DFT results

r2SCAN meta-GGA run on Zr2HfCu2S8 (C2/m, no. 12) finished: cell volume V = 528.1 Å³, number of formula units Z = 2, volume per atom = 20.31 Å³
DFT (PBEsol) run on Pt2Ni2CoRh (Cm, no. 8) finished: cell volume V = 152.7 Å³, number of formula units Z = 2
rVV10 run on Mo3WSe12 (Pm, no. 6) finished: cell volume V = 445.3 Å³, number of formula units Z = 1, volume per atom = 27.83 Å³
SCAN+rVV10 run on Be3Ba3AsP2H3 (R3, no. 146) finished: cell volume V (hexagonal axes, 36 atoms) = 631.8 Å³, volume per atom = 17.55 Å³
AM05 run on Mo3Ti3Ge2Si (P-62m, no. 189) finished: cell volume V (Z = 1) = 135.8 Å³
DFT (PBEsol) run on Pb7Bi4Se13 (C2/m) finished: cell volume V = 1371 Å³, number of formula units Z = 2
PBE+D3(BJ) run on GaAgBr4 (Cmcm, no. 63) finished: cell volume V (Z = 4) = 796.7 Å³, volume per atom = 33.20 Å³
r2SCAN+U run on Ni2FeF7 (P21/c) finished: cell volume V (Z = 8) = 919.2 Å³
MACE-MPA-0 (machine-learned potential) run on CuLaY (Cmcm, no. 63) (remark: doubtful: it relaxed to a cell whose proportions differ from the given one's by over 8%) finished: cell volume V = 330.4 Å³, number of atoms in the cell = 12
r2SCAN meta-GGA run on CaSiTeO6 (P312, no. 149) finished: cell volume V = 106.5 Å³, number of atoms in the cell = 9
DFT (PBEsol) run on Al2SbAs (Cmmm, no. 65) finished: cell volume V (16 atoms) = 435.3 Å³
DFT-LDA run on SnSi5C6 (P3m1) finished: cell volume V (12 atoms) = 132.3 Å³, volume per atom = 11.02 Å³
r2SCAN+U run on spinel Cr2LiO4 finished: cell volume V = 552.2 Å³, number of atoms in the cell = 56
r2SCAN+U run on MoNbO4 (Pca21, no. 29) finished: cell volume V (Z = 4) = 288.5 Å³
DFT (PBEsol) run on HfGa2CdO6 (P-3m1, no. 164) finished: cell volume V = 117.1 Å³, number of formula units Z = 1, volume per atom = 11.71 Å³
r2SCAN+rVV10 run on BiCs2Sb (P21, no. 4) finished: cell volume V = 764.3 Å³, number of atoms in the cell = 16